Computed values

crystal  symmetry  method  result
NdMn6Sn6  Immm  r2SCAN  formation energy -0.20 eV/atom
Y3ZnTe  C2/m  r2SCAN+rVV10  n(Te 5p) per atom summed over filled states 4.5; E_F-referenced center of mass of the occupied Te 5p partial DOS -4.31 eV